First-principles data

K2ZrWSe6 in P4/mmm by PET-MAD-S 1.6 (machine-learned potential) => unit cell volume 268.6 Å³, number of atoms in the cell 10
ScPd2Cu in I4/mmm by HSE06 => cell volume V (Z = 2) 122.8 Å³
YCu4O8 in P-1 by r2SCAN => unit cell volume 154.7 Å³, number of formula units Z 1
SiC in Cm by PBEsol => volume of the unit cell 176.1 Å³, number of atoms in the cell 16, volume per atom 11.01 Å³
Zr2TaC2 in C2/c by BEEF-vdW => unit-cell volume (Z = 4) 296.3 Å³
CdSnAs2 in P3m1 by r²SCAN+rVV10 => volume of the unit cell 113.1 Å³, number of atoms in the cell 4
MnPd2PtO6 in Cmmm by HISS => unit-cell volume (20 atoms) 218.0 Å³
RhAl31Sb8As24 in R3m by r²SCAN+rVV10 => volume of the unit cell (hexagonal axes, 192 atoms) 4644 Å³